the In-Ga-Sn compound In₆GaSn₂ in C2/m was studied in r2SCAN, where its unit-cell volume equals 463.0 Å³, its number of formula units Z equals 2 and its volume per atom equals 25.72 Å³.
the Sc-Fe-Co compound Sc₂Fe₃Co in R-3m was studied in r2SCAN, where its volume of the conventional unit cell (hexagonal axes) equals 260.6 Å³ and its number of atoms in the cell equals 18.